Simulation summary

Within PBE, GaB3P4 [P-43m] (remark: doubtful: it includes the strain energy of another functional's geometry) is found to have an energy of mixing from BP and GaP in the F-43m structure of 219.6 meV/atom.

GaBP2 [P-4m2] was studied in PBEsol (remark: doubtful: the cell and its end members may not have kept one structure), where its energy of mixing from BP and GaP in the F-43m structure equals 217.9 meV/atom.